Computed values

Formula  Space group  Method  Unit cell volume (Z = 1) [Å³]  Volume per atom [Å³]
K2Mg2SbBi  P4mm  DFT (r2SCAN)  196.3  32.71